DFT results

- Au$_{2}$SiS$_{3}$ in #36: MACE-MPA-0 (machine-learned potential) softest optical mode frequency at q = 0 (negative if unstable) 33.37 cm⁻¹
- Hf2ZrTiSi2 in Fmm2: DFT-PBEsol softest optical mode frequency at q = 0 (negative if unstable) 110.5 cm⁻¹, EPC constant λ 0.234, electron mean free path at 300 K 8.568 nm
- B$_{5}$P$_{2}$As$_{2}$Sb in #160: DFT-PBEsol softest optical mode frequency at q = 0 (negative if unstable) 85.02 cm⁻¹, mean high-frequency relative permittivity 10.10, isotropically averaged refractive index n(λ → ∞) 3.178
- ordered Zr$_{0.5}$Ti$_{0.5}$Se$_{2}$ in #10, -1% uniaxial strain along [010]: rVV10 softest optical mode frequency at q = 0 (negative if unstable) -80.68 cm⁻¹
- Ba$_{4}$PBiO in #107, +1.5% shear strain between [100] and [001]: HSEsol softest optical mode frequency at q = 0 (negative if unstable) 32.79 cm⁻¹
- NaAgTe in #194: DFT-PBEsol softest optical mode frequency at q = 0 (negative if unstable) -39.56 cm⁻¹
- LiFeCl$_{4}$ in #82: DFT-PBEsol softest optical mode frequency at q = 0 (negative if unstable) 46.09 cm⁻¹
- Ti$_{3}$Mo$_{2}$Pt in #123, at 2 GPa: DFT-PBEsol softest optical mode frequency at q = 0 (negative if unstable) 70.22 cm⁻¹